r²SCAN+rVV10 gives Rb₆SeI₂Br₂ in C2/m a field gradient Vzz (Se) of 3.16 ×10²¹ V/m², a field gradient's asymmetry (Se) of 0.38, a field gradient Vzz (I) of 1.11 ×10²¹ V/m², a field gradient's asymmetry (I) of 0.40, a quadrupole coupling size (I) of 18.5 MHz and a highest NQR line (I) of 5.40 MHz.

r2SCAN meta-GGA predicts that La₈Co₂Pt₃ in C2/m has a field gradient Vzz (Co) of 3.58 ×10²¹ V/m², a field gradient's asymmetry (Co) of 0.11, a quadrupole coupling size (Co) of 36.4 MHz and a highest NQR line (Co) of 7.79 MHz.